DFT results

## PdPt7Ge2 in Cm
MACE-MPA-0 (machine-learned potential) results
volume of the conventional unit cell (20 atoms): 329.6 Å³